Within BLYP, YLuNi$_{2}$In$_{4}$ in Amm2, orthorhombic is found to have a unit cell volume of 347.7 Å³ and a number of atoms in the cell of 16.
Within PET-MAD-S 1.6+D3(BJ) (machine-learned potential), tetragonal rutile tin(IV) oxide is found to have a unit-cell volume of 71.99 Å³ and a number of atoms in the cell of 6.